With r2SCAN with HSE06 band edges, we obtain for a missing O atom in triclinic WO3 (P-1) (Wyckoff 2i, x = 0.22, y = 0.03, z = 1.01, growth conditions giving the defect its lowest formation energy) (remark: further charges may be stable) a formation energy with Fermi level in mid gap of -1.13 eV.

Calculations on Zr at the La position in CuLaSe2 (P2_1/c) (defect formation energy minimized over growth conditions) with r2SCAN with HSE06 band edges (remark: further charges may be stable) yield a formation energy with Fermi level in mid gap of 1.23 eV.

Calculations on F at the O position in hexagonal GaInO3 (P6_3/mmc) (Wyckoff position 4f (1/3, 2/3, 0.09), most favorable growth conditions for the defect) with r2SCAN with HSE06 band edges yield a formation energy with Fermi level in mid gap of -1.33 eV.

Calculations on F at the S position in alpha-La2S3 (4c site (0.01, 0.25, 0.39), most favorable growth conditions for this defect) with r2SCAN+rVV10 with HSE06 band edges yield a formation energy with Fermi level in mid gap of -0.41 eV.

Calculations on a Zr antisite on the Mg site in ZrMg6O8 (Fm-3m) (defect formation energy minimized over growth conditions) with r2SCAN with HSE06 band edges (remark: The perfect crystal gains by a distortion that a defect or a carrier set off in another calculation, so it is probably unstable at 0 K, and these numbers are for the undistorted form) yield a formation energy with Fermi level in mid gap of -1.13 eV.

Calculations on F at the Se position in Ge2SeS (P2_1/m) (defect formation energy minimized over growth conditions) with r2SCAN+rVV10 with HSE06 band edges yield a formation energy with Fermi level in mid gap of 1.21 eV.

With r2SCAN+rVV10 with HSE06 band edges, we obtain for Ba on K's site in K4BeP2 (R-3m) (site 6c at 0 0 0.21, in the growth that favours it most) (remark: further charges may be stable) a formation energy with Fermi level in mid gap of -0.11 eV.

Calculations on Cl at the S position in Sr5SeS4 (C2/m) (Wyckoff 4i, x = 0.4, y = 0, z = 0.1, growth conditions giving the defect its lowest formation energy) with r2SCAN+rVV10 with HSE06 band edges (remark: further charges may be stable) yield a formation energy with Fermi level in mid gap of -1.40 eV.

Calculations on the Tb self-interstitial in Tb2SiCl2 (P-3m1) (defect formation energy minimized over growth conditions) with r2SCAN+rVV10 with HSE06 band edges (remark: further charges may be stable) yield a formation energy with Fermi level in mid gap of 0.89 eV.

With r2SCAN with HSE06 band edges, we obtain for H at an interstitial site in spinel Sc2ZnS4 (defect formation energy minimized over growth conditions) a formation energy with Fermi level in mid gap of 1.04 eV.

With r2SCAN with HSE06 band edges, we obtain for a Ge antisite on the Be site in chalcopyrite BeGeP2 (defect formation energy minimized over growth conditions) (remark: further charges may be stable) a formation energy with Fermi level in mid gap of 0.76 eV.

With r2SCAN+rVV10 with HSE06 band edges, we obtain for F at the Se position in BaSb2Se4 (P2_1/c) (4e site, x = 0.23, y = 0.16, z = 0.57, in the growth limit that most favours the defect) a formation energy with Fermi level in mid gap of 1.19 eV.